Computed values

crystal, symmetry, method, energy above hull (E_hull) [meV atom⁻¹], energy of cohesion [eV/atom], crystallographic density Dx [g/cc], energy of formation including the spin-orbit interaction [eV/atom]
CaPuF6, Fm-3m, r²SCAN, 88, 5.26, 3.88, -3.977